Computed values

RuIr₂Ge (No. 225) was studied in PBEsol+DMFT, where its γ_el equals 33.080 mJ/(mol K²).
amorphous Al₂O₃–SiO₂–SrO (41.8 mol% Al₂O₃, 46.8 mol% SiO₂, 11.3 mol% SrO) was studied in r²SCAN+rVV10 (remark: a learned potential made the glass), where its vibrational entropy (300 K) equals 1.74 k_B per atom and its E_ZPE equals 93.4 meV per atom.
Within r²SCAN, Ta₂C (No. 60) is found to have a vibrational contribution to the entropy at 50 K of 5.1 J/(mol K), a vibrational contribution to the entropy at 100 K of 22.2 J/(mol K), a vibrational contribution to the entropy at 200 K of 51.6 J/(mol K), a vibrational contribution to the entropy at 298 K of 73.5 J/(mol K), a vibrational contribution to the entropy at 600 K of 119.1 J/(mol K) and a vibrational contribution to the entropy at 1000 K of 155.7 J/(mol K). In experiments on Ta2C (P-3m1), the standard entropy is 20.7 cal/(mol K) (298 K).
TiGe₂ (No. 180) was studied in PBEsol+DMFT, where its γ_el equals 3.654 mJ/(mol K²).